DFT results

PtSc2Si (P21/m)
functional: r²SCAN
Fermi-level density of states g(EF) in the presence of SOC: 0.20 per eV per atom
cohesion energy calculated with SO coupling: 5.55 eV atom⁻¹

Zn4Pt5Zr (P4/mmm)
functional: r²SCAN
Zr 4d orbital occupancy per atom: 3.0
band center ε_4d − EF of occupied Zr states: -2.79 eV
Pt 5d orbital occupancy per atom: 9.2
band center ε_5d − EF of occupied Pt states: -3.65 eV
Zn 3d orbital occupancy per atom: 10
band center ε_3d − EF of occupied Zn states: -7.59 eV

Lu2W3O12 (Pbcn)
functional: r²SCAN
atomic volume: 20.2 A^3/atom

junction between Mg0.6875Hg0.3125Se and MgSe, pseudomorphic on InP(001)
functional: HSE06 + SOC
conduction band offset ΔEc (positive if lower in the first layer): 1.011 eV
valence band offset ΔEv (positive if lower in the second layer): 0.619 eV
calculated band gap Eg of the first layer: 1.894 eV
calculated band gap Eg of the second layer: 3.524 eV